PBEsol predicts that orthorhombic Hf3BN2 (space group No. 71) ((001) biaxial strain, ε = -2.25%) (remark: without LO-TO splitting) has a top zone-centre optical mode of 715 cm-1.
PET-OMAD-S (machine-learned potential) gives orthorhombic Pb5Si3 (space group No. 38) (remark: without LO-TO splitting) a top zone-centre optical mode of 439 cm-1.
HSE06 predicts that hexagonal Sr2Ag2PAs (space group No. 187) (pressure: 2 GPa) (remark: without LO-TO splitting) has a top zone-centre optical mode of 233 cm-1.
r2SCAN+D3(BJ) gives triclinic C18H12N2Se2 (space group No. 2) (remark: doubtful: it relaxed to a cell whose proportions differ from the given one's by over 8%; without LO-TO splitting) a top zone-centre optical mode of 3318 cm-1.
PET-MAD-S 1.6 (machine-learned potential) predicts that TiNb2AlC2 (space group P63/mmc) (remark: without LO-TO splitting) has a top zone-centre optical mode of 669 cm-1.
PBEsol predicts that orthorhombic FeNi7B4 (space group No. 35) (remark: without LO-TO splitting) has a top zone-centre optical mode of 568 cm-1.
optB88-vdW predicts that MoCo (space group P4/mmm) (remark: without LO-TO splitting) has a top zone-centre optical mode of 225 cm-1.
PET-OMat-S (machine-learned potential) gives WPt4Cu3 (space group I4/mmm) (remark: without LO-TO splitting) a top zone-centre optical mode of 204 cm-1.
r2SCAN+U predicts that triclinic Mg3Fe4V6O24 (space group No. 2) (remark: has imaginary modes; without LO-TO splitting) has a top zone-centre optical mode of 1001 cm-1.
PBEsol gives Mg3Te2S (space group Cc) (at 0.5 GPa) (remark: without LO-TO splitting) a top zone-centre optical mode of 325 cm-1.
PBEsol predicts that Ti4Al3 (space group I4/mmm) (remark: without LO-TO splitting) has a top zone-centre optical mode of 289 cm-1.
r2SCAN predicts that monoclinic Ag3TiF7 (space group No. 8) (cell parameters taken from Ag3HfF7) (remark: without LO-TO splitting) has a top zone-centre optical mode of 544 cm-1.
r2SCAN+U gives monoclinic Sr4CrMoO8 (space group No. 12) (remark: without LO-TO splitting) a top zone-centre optical mode of 839 cm-1.
r2SCAN gives orthorhombic dicobalt carbide (space group No. 58) (remark: without LO-TO splitting) a top zone-centre optical mode of 686 cm-1.
MACE-MPA-0+D3(BJ) (machine-learned potential) predicts that orthorhombic In3Ga2AsSb4 (space group No. 44) (remark: without LO-TO splitting) has a top zone-centre optical mode of 210 cm-1.
r2SCAN predicts that tetragonal BaCoNiP2 (space group No. 119) (remark: without LO-TO splitting) has a top zone-centre optical mode of 354 cm-1.
MACE-MPA-0 (machine-learned potential) predicts that rhombohedral Ga5N2As3 (space group No. 160) (pressure: 3 GPa) (remark: without LO-TO splitting) has a top zone-centre optical mode of 568 cm-1.
r2SCAN predicts that triclinic KBiIn2I5Cl (space group No. 1) (remark: without LO-TO splitting) has a top zone-centre optical mode of 188 cm-1.
r2SCAN gives rhombohedral V2Fe3Ge2 (space group No. 160) (remark: without LO-TO splitting) a top zone-centre optical mode of 330 cm-1.
MACE-MPA-0 (machine-learned potential) gives MgAgZn (space group Imma) (remark: without LO-TO splitting) a top zone-centre optical mode of 242 cm-1.
PET-OMat-S (machine-learned potential) predicts that Ca2RhPt3 (space group R-3m) (+2.25% shear strain between [1-100] and [0001]) (remark: without LO-TO splitting) has a top zone-centre optical mode of 231 cm-1.
HISS predicts that monoclinic K2ThCu2S4 (space group No. 12) (pressure: 1.5 GPa) (remark: without LO-TO splitting) has a top zone-centre optical mode of 323 cm-1.
HSE06+D3 gives monoclinic sodium metaborate (space group No. 15) (cell parameters taken from AgBO2) (remark: without LO-TO splitting) a top zone-centre optical mode of 1278 cm-1.
PET-OMAD-S (machine-learned potential) gives rhombohedral Hg5Se3Te2 (space group No. 160) (remark: without LO-TO splitting) a top zone-centre optical mode of 171 cm-1.